Within DFT (r2SCAN), Nb5Ge (space group Cmmm) is found to have a maximum phonon energy of 31 meV.